Calculated properties

Q: What does r²SCAN give for rhombohedral Ca₃Pt₆SiB₂ [R3̄m]?
A: The formation energy from the elements is -0.90 eV atom⁻¹.

Task: estimate the LDA result for rhombohedral Pb₂SnBr₆ [R3̄m].
Answer: formation energy from the elements -1.09 eV atom⁻¹

Q: What does r2SCAN+rVV10 give for monoclinic Ba₂ZnSbN [P2₁/m]?
A: The formation energy from the elements is -0.93 eV atom⁻¹.

Q: What does r²SCAN give for Cu3RuO5 [P2/m]?
A: The formation energy from the elements is -0.87 eV atom⁻¹.

Task: estimate the r²SCAN result for trigonal ScAl₅N₅ [P3m1].
Answer: formation energy from the elements -1.54 eV atom⁻¹

Q: What does r²SCAN give for GaHf3N2 [P63/mmc]?
A: The formation energy from the elements is -1.41 eV atom⁻¹.

Q: What does HSE give for orthorhombic Hf₄Zr₂Ta₆O₂₇ [Amm2]?
A: The formation energy from the elements is -3.24 eV atom⁻¹.

Q: What does r²SCAN give for PaRuGe [P21/m]?
A: The formation energy from the elements is -0.69 eV atom⁻¹.

Task: estimate the r2SCAN+rVV10 result for red bronze KMo3O9 [C2/m].
Answer: formation energy from the elements -2.19 eV atom⁻¹

Task: estimate the PET-MAD-S 1.6 (machine-learned potential) result for orthorhombic NbSiC₂ [Pmc2₁].
Answer: formation energy from the elements -0.05 eV atom⁻¹

Q: What does r²SCAN give for tetragonal AgCd₂AlTe₄ [I4̄2m]?
A: The formation energy from the elements is -0.50 eV atom⁻¹.

Task: estimate the MACE-MPA-0 (machine-learned potential) result for monoclinic Ba₄SiGeTe₄Se₄ [Pm].
Answer: formation energy from the elements -1.21 eV atom⁻¹

Q: What does r²SCAN give for tetragonal Y₂Ni₃ZnGe₄ [P4̄m2]?
A: The formation energy from the elements is -0.67 eV atom⁻¹.

Q: What does r²SCAN give for orthorhombic Li₃IO₄ [Pmn2₁]?
A: The formation energy from the elements is -1.42 eV atom⁻¹.

Task: estimate the r2SCAN+SOC result for orthorhombic Ir₃Rh₃Pt₂Al₈ [Fmm2] (Fmm2 atomic arrangement with 43% mixed pairs) (remark: doubtful: it includes the strain energy of another functional's geometry).
Answer: formation energy from the elements -1.04 eV atom⁻¹

Task: estimate the r2SCAN+SOC result for WVRh6 [P-6m2].
Answer: formation energy from the elements -0.35 eV atom⁻¹